DFT results

Calculations on monoclinic HfO2 (P21/c) with r2SCAN meta-GGA yield a unit cell volume of 138.4 Å³ and a number of formula units Z of 4.
With r2SCAN meta-GGA, we obtain for Ho2MgGe2 (P4/mbm) a conventional cell volume of 218.4 Å³ and a number of formula units Z of 2.
Calculations on Ta2IrNi8 (C2/m) with r2SCAN meta-GGA yield a volume of the unit cell (22 atoms) of 264.3 Å³ and a volume per atom of 12.01 Å³.
Calculations on SnPb2Ge3 (I-4m2) with DFT (PBE) yield a volume of the conventional unit cell of 387.4 Å³, a number of formula units Z of 2 and a volume per atom of 32.29 Å³.
With r2SCAN meta-GGA, we obtain for Cs5SiAs3 (P-62m) a conventional cell volume of 427.5 Å³ and a number of formula units Z of 1.
With r²SCAN+rVV10, we obtain for Cs2PdTeS (Imm2) a unit-cell volume of 332.2 Å³, a number of formula units Z of 2 and a volume per atom of 33.22 Å³.
With PET-OMat-S (machine-learned potential), we obtain for Zr2GeSi2 (C2/c) a unit cell volume of 352.0 Å³ and a number of formula units Z of 4.
With r²SCAN+rVV10, we obtain for CsMo6Te7 (R-3) a unit cell volume (hexagonal axes, 84 atoms) of 2347 Å³.
With r2SCAN meta-GGA, we obtain for Hg2Pb (Cmmm) a cell volume (Z = 2) of 160.7 Å³.
With MACE-MPA-0 (machine-learned potential), we obtain for CsCl-type RhMn (remark: not the ground state; doubtful: the cell's symmetry or starting geometry may have kept it from a lower structure) a volume of the unit cell (2 atoms) of 28.30 Å³.
With OFR2, we obtain for HfRhGa (P-62m) a unit cell volume of 145.7 Å³, a number of formula units Z of 3 and a volume per atom of 16.19 Å³.
Calculations on cubic SrTiO3 (Pm-3m) with DFT (PBEsol) yield a conventional cell volume of 59.27 Å³ and a number of atoms in the cell of 5.
Calculations on Pb4SnSSe4 (R3m) with HSE06 hybrid DFT yield a unit cell volume (hexagonal axes) of 851.2 Å³ and a number of formula units Z of 3.
Calculations on cubic Laves phase ZrCr2 with BEEF-vdW yield a unit cell volume (Z = 8) of 365.0 Å³.
Calculations on zinc-blende GaN (F-43m) with GFN1-xTB (tight binding) yield a cell volume V (8 atoms) of 103.3 Å³ and a volume per atom of 12.91 Å³.
With r²SCAN+rVV10, we obtain for HgZn3Te4 (Pmn21) a unit cell volume of 473.4 Å³ and a number of formula units Z of 2.
With GFN1-xTB (tight binding), we obtain for InGa3PAs3 (R3m) a unit cell volume (hexagonal axes) of 574.0 Å³ and a number of atoms in the cell of 24.
Calculations on Cd4Se2STe (Pm) with PET-OMat-S (machine-learned potential) yield a cell volume V of 243.2 Å³ and a number of formula units Z of 1.
Calculations on Li2Ca3NiO6 (C2/m) with r2SCAN meta-GGA yield a cell volume V of 260.6 Å³ and a number of formula units Z of 2.
With r2SCAN meta-GGA, we obtain for Si7C (I-42m) a volume of the conventional unit cell (Z = 2) of 274.1 Å³ and a volume per atom of 17.13 Å³.
With r2SCAN meta-GGA, we obtain for cubic double perovskite Cs2AgInBr6 a cell volume of 1355 Å³, a number of atoms in the cell of 40 and a volume per atom of 33.87 Å³.
Calculations on NaLiTiF6 (P-31c) with r2SCAN meta-GGA yield a unit-cell volume of 219.6 Å³, a number of formula units Z of 2 and a volume per atom of 12.20 Å³.
Calculations on ReO3 (Cmcm) with DFT (PBE) yield a volume of the conventional unit cell (16 atoms) of 233.8 Å³.
With Stillinger-Weber (force field), we obtain for Hg5S4Se (Cm) a unit cell volume of 513.8 Å³ and a number of atoms in the cell of 20.